Simulation summary

- BaMnS2 [P4/nmm]: r²SCAN+rVV10 net moment 0.00 μB/formula unit
- Al2SiO5 [C2/c]: r2SCAN net moment 0.00 μB/formula unit
- Cs2Au [R-3m]: r²SCAN+rVV10 (remark: the magnetic order is undecided) net moment 0.37 μB/formula unit
- Tm2Hg [Pnma]: r²SCAN+rVV10 (remark: 4f moments left out) net moment 0.00 μB/formula unit